Computed values

[r2SCAN] SrZnOS [No. 19]: E above hull = 42 meV/atom, cohesive energy (E_coh) = 4.28 eV atom⁻¹, crystal density = 4.41 g cm⁻³
[r2SCAN+U] BaMn2FeSi2O9 [No. 5]: E above hull = 12 meV/atom, crystal density = 4.42 g cm⁻³
[r2SCAN+rVV10] Sr3EuCl8 [I4/mmm]: E above hull = 13 meV/atom, cohesive energy (E_coh) = 4.46 eV atom⁻¹, crystal density = 3.47 g cm⁻³
[r2SCAN] α-RuP4 [No. 14]: E above hull = 17 meV/atom, cohesive energy (E_coh) = 4.48 eV atom⁻¹, crystal density = 4.82 g cm⁻³ [experimental value: density = 4.86 g/cm³ (r (CdP4 type), 298 K, X-ray density)]